Compound	Symmetry	Method	K_0 [GPa]
KAlSn5	P1	r2SCAN+rVV10	40
VNiRhPt	I-4m2	r2SCAN meta-GGA	247
trigonal Nb3TeI7	P3m1, No. 156	r2SCAN+rVV10	28
tetragonal BaSrCa4P2Sb2	I4mm, No. 107	SevenNet-l3i5 (machine-learned potential)	24